Simulation summary

Task: estimate the r2SCAN+rVV10 result for Hg₅KBr₁₁ (C2/m, monoclinic).
Answer: energy above hull 6 meV/atom, cohesive energy 1.94 eV/atom, density 6.01 g/cm³ and formation energy with spin-orbit coupling -0.706 eV/atom

Task: estimate the r²SCAN result for SrLa2O4 (Cmcm).
Answer: energy above hull 78 meV/atom, cohesive energy 6.41 eV/atom and density 5.86 g/cm³

Task: estimate the r2SCAN+U+rVV10 result for VHfBr₆ (P3̄1m, trigonal).
Answer: energy above hull 14 meV/atom, density 4.90 g/cm³ and formation energy with spin-orbit coupling -1.417 eV/atom

Task: estimate the r²SCAN result for Cd₃CaO₄ (Cmmm, orthorhombic).
Answer: energy above hull 3 meV/atom, cohesive energy 3.84 eV/atom and density 6.95 g/cm³

Q: What does r2SCAN+rVV10 give for ThSrBa₂Se₇ (Imm2, orthorhombic)?
A: The energy above hull is 21 meV/atom, the cohesive energy is 4.77 eV/atom, the density is 5.67 g/cm³ and the formation energy with spin-orbit coupling is -1.891 eV/atom.

Q: What does r2SCAN+U give for CoMnP2O7 (P1)?
A: The energy above hull is 2 meV/atom and the density is 3.90 g/cm³.

Q: What does r²SCAN give for In₄Fr₂O₇ (P3̄1m, trigonal)?
A: The energy above hull is 48 meV/atom, the density is 7.77 g/cm³ and the formation energy with spin-orbit coupling is -1.673 eV/atom.

Q: What does r2SCAN+U give for PuAgLiF₆ (P3̄1c, trigonal)?
A: The energy above hull is 88 meV/atom and the density is 5.86 g/cm³.

Q: What does r2SCAN+U give for V₃Mg₂O₈ (P6₃mc, hexagonal)?
A: The energy above hull is 53 meV/atom and the density is 3.99 g/cm³.

Q: What does r2SCAN+rVV10 give for Pb₂AtBr₃ (P3m1, trigonal)?
A: The energy above hull is 34 meV/atom, the density is 6.40 g/cm³ and the formation energy with spin-orbit coupling is -0.790 eV/atom.

Q: What does r²SCAN give for Ti₄Zn₃SrO₁₂ (Im3̄, cubic)?
A: The energy above hull is 50 meV/atom, the cohesive energy is 5.76 eV/atom and the density is 5.32 g/cm³.

Task: estimate the r²SCAN result for AlSrB₃O₆F₂ (P2₁/c, monoclinic).
Answer: energy above hull 1 meV/atom, cohesive energy 6.42 eV/atom and density 3.15 g/cm³

Q: What does r2SCAN+U+rVV10 give for In₃MnCl₅ (I4/mcm, tetragonal)?
A: The energy above hull is 48 meV/atom and the density is 3.93 g/cm³.

Task: estimate the r2SCAN+rVV10 result for C₆H₂₂Cl₄N₂Sn (P1̄, triclinic).
Answer: energy above hull 75 meV/atom, cohesive energy 3.71 eV/atom, density 1.77 g/cm³ and formation energy with spin-orbit coupling -0.400 eV/atom

Q: What does r2SCAN+rVV10 give for Cs3CaCd2Br9 (P-3m1)?
A: The energy above hull is 13 meV/atom, the cohesive energy is 3.11 eV/atom and the density is 4.48 g/cm³.

Q: What does r2SCAN+rVV10 give for Bi₂Te₂S (R3m, rhombohedral)?
A: The energy above hull is 51 meV/atom, the cohesive energy is 2.92 eV/atom, the density is 7.39 g/cm³ and the formation energy with spin-orbit coupling is -0.190 eV/atom.
Measurements on Bi2Te2S (tetradymite, R-3m) find a density of 7.5 g/cm³ (natural mineral).

Task: estimate the r2SCAN+rVV10 result for CaCl₂·2H₂O (Pbcn, orthorhombic).
Answer: energy above hull 18 meV/atom, cohesive energy 3.87 eV/atom and density 1.93 g/cm³
Experimentally, it has a density of 1.86 g/cm³.

Q: What does r2SCAN+rVV10 give for Pb₂Rb₂S₃ (C2/c, monoclinic)?
A: The energy above hull is 0.0 meV/atom, the cohesive energy is 3.40 eV/atom, the density is 5.07 g/cm³ and the formation energy with spin-orbit coupling is -0.915 eV/atom.

Task: estimate the r2SCAN+rVV10 result for KTl2PaI8 (P2/m).
Answer: energy above hull 58 meV/atom, cohesive energy 2.99 eV/atom, density 4.92 g/cm³ and formation energy with spin-orbit coupling -0.961 eV/atom

Q: What does r2SCAN+U give for VMgTl₂Cl₆ (P2₁/c, monoclinic)?
A: The energy above hull is 21 meV/atom, the density is 4.71 g/cm³ and the formation energy with spin-orbit coupling is -1.561 eV/atom.

Q: What does r2SCAN+rVV10 give for C14H4N2O8Pb2 (C2/c)?
A: The energy above hull is 177 meV/atom, the cohesive energy is 5.76 eV/atom, the density is 3.51 g/cm³ and the formation energy with spin-orbit coupling is -0.541 eV/atom.

Q: What does r2SCAN+rVV10 give for PbKGeBr₅ (C2/c, monoclinic)?
A: The energy above hull is 66 meV/atom, the cohesive energy is 2.99 eV/atom, the density is 4.21 g/cm³ and the formation energy with spin-orbit coupling is -1.021 eV/atom.

Q: What does r2SCAN+rVV10 give for AuRb₄OBr (I4mm, tetragonal)?
A: The energy above hull is 34 meV/atom, the cohesive energy is 2.74 eV/atom, the density is 4.24 g/cm³ and the formation energy with spin-orbit coupling is -1.079 eV/atom.

Task: estimate the r2SCAN+rVV10 result for Te (P6₃mc, hexagonal).
Answer: energy above hull 82 meV/atom, cohesive energy 2.42 eV/atom, density 6.31 g/cm³ and formation energy with spin-orbit coupling 0.085 eV/atom
In the lab, Te (P3121) shows a cohesive energy of 47 kcal/mol. In the lab, Te (amorphous) shows a formation enthalpy of 2.7 kcal/mol, or 0.117 eV/atom (298 K, relative to crystalline Te). In the lab, Te (metallic, P3121) shows a density of 6.25 g/cm³ (293 K).